[DFT-r2SCAN] Ca8Au3Si12 [Amm2], neutral Ca vacancy: change of the net moment by a vacancy = 0.00 μB
[r2SCAN+rVV10] KSr4GaAs2Te3 [P42/m], neutral Te vacancy defect (v_Te): change of the net moment by a vacancy = 0.49 μB
[DFT-r2SCAN] Na5Au4Zn4 [I4/m], neutral Na vacancy defect (v_Na): change of the net moment by a vacancy = 0.00 μB
[DFT-r2SCAN] LiBa3AlSb2Se2 [P2/m], neutral Se vacancy defect (v_Se): change of the net moment by a vacancy = 0.96 μB